{"formula": "Zr4NiCo", "sg": "I422", "xc": "EAM (force field)", "cell volume [Å³]": 215.7, "number of atoms in the cell": 12, "volume per atom [Å³]": 17.98}
{"formula": "In₃SbTe₂ (IST)", "sg": "P3̄m1", "xc": "SCAN", "unit-cell volume (6 atoms) [Å³]": 174.0}